crystal; space group; functional; result
Pd9AuSb2; P4/mmm; r²SCAN; "nearest neighbours (Pd–Sb) 2.74 Å; nearest neighbours (Pd–Pd) 2.80 Å; nearest neighbours (Pd–Au) 2.83 Å"
Pr3Ru2Ge2; Pbcm; r²SCAN; "nearest neighbours (Ru–Ge) 2.56 Å; nearest neighbours (Pr–Ru) 2.88 Å"
Zn2Ni9O13; C2/m; r2SCAN+U; "nearest neighbours (Ni–O) 1.86 Å; nearest neighbours (Zn–O) 2.01 Å"
stannous oxide; I4/m; r2SCAN+rVV10; nearest neighbours (Sn–O) 2.10 Å
KNdPdO3; C2/m; r²SCAN; "nearest neighbours (Pd–O) 1.99 Å; nearest neighbours (Nd–O) 2.35 Å; nearest neighbours (K–O) 2.66 Å"
EuVO3Cl; P2_1/c; r²SCAN; "nearest neighbours (V–O) 1.64 Å; nearest neighbours (Eu–O) 2.45 Å; nearest neighbours (Eu–Cl) 2.91 Å"
La6Ga2Si; Immm; r²SCAN; "nearest neighbours (Ga–Ga) 2.55 Å; nearest neighbours (La–Ga) 3.11 Å; nearest neighbours (La–Si) 3.16 Å"
RbThTe2Cl; P2_1/m; r2SCAN+rVV10; "nearest neighbours (Th–Cl) 2.67 Å; nearest neighbours (Th–Te) 3.08 Å; nearest neighbours (Rb–Cl) 3.23 Å"
ZrPdAl; P63/mmc; r²SCAN; "nearest neighbours (Pd–Al) 2.64 Å; nearest neighbours (Zr–Zr) 2.85 Å"
Ag5InSn2; I4/mmm; r²SCAN; "nearest neighbours (Ag–Ag) 3.04 Å; nearest neighbours (Ag–In) 3.04 Å; nearest neighbours (Ag–Sn) 3.04 Å"
Mg2CrRh3; Cmmm; r²SCAN; "nearest neighbours (Cr–Rh) 2.59 Å; nearest neighbours (Mg–Rh) 2.62 Å"
RbMnNpBr6; P-31c; r2SCAN+U+rVV10; "nearest neighbours (Mn–Br) 2.71 Å; nearest neighbours (Np–Br) 2.90 Å; nearest neighbours (Rb–Br) 3.36 Å"